Computed values

When Ag2FeBr4 in Cmmm is calculated with r2SCAN-L, the cell volume is 375.3 Å³, the number of formula units Z is 2 and the volume per atom is 26.80 Å³.
When GaNi2Zr2Sb in #122 is calculated with GGA-PBEsol, the cell volume is 423.1 Å³ and the number of atoms in the cell is 24.
We ran MACE-MPA-0 (a learned potential that was trained on PBE), at its own relaxed structure and not DFT's on arsenic(III) iodide in #148 and found that its cell volume (hexagonal axes, 24 atoms) is 1059 Å³.
We ran GGA-PBEsol on Pb8S3Se5 in #25 and found that its cell volume is 438.6 Å³ and its number of formula units Z is 1.
We ran r²SCAN on Al2Mg in #194 and found that its cell volume (12 atoms) is 220.2 Å³ and its volume per atom is 18.35 Å³.
When rhombohedral lanthanum oxyfluoride is calculated with r2SCAN+D3(BJ), the cell volume (hexagonal axes) is 283.5 Å³ and the number of atoms in the cell is 18.
When Zr6TeS17 in #6 is calculated with r2SCAN+rVV10, the cell volume is 518.4 Å³, the number of atoms in the cell is 24 and the volume per atom is 21.60 Å³.
We ran r²SCAN on InPt9Mn2 in #123 and found that its cell volume is 184.3 Å³ and its number of atoms in the cell is 12.
We ran GGA-PBEsol on Ca2AsBr in #187 and found that its cell volume is 128.7 Å³, its number of atoms in the cell is 4 and its volume per atom is 32.17 Å³.
We ran r²SCAN on Y13Ni6 in Im-3 and found that its cell volume (38 atoms) is 971.3 Å³.
When CoPd4Ni2Au in P4mm is calculated with MACE-MPA-0 (machine-learned potential), the cell volume is 113.7 Å³, the number of atoms in the cell is 8 and the volume per atom is 14.21 Å³.
When Tl2WI2Cl4 in C2/m is calculated with r2SCAN+U+rVV10, the cell volume is 549.7 Å³, the number of formula units Z is 2 and the volume per atom is 30.54 Å³.